Calculations on tetragonal Cl6 Cs2 Cu1 Ti1 [I4/mmm] with HSE06 yield a volume of the conventional unit cell of 539.6 Å³ and a number of atoms in the cell of 20.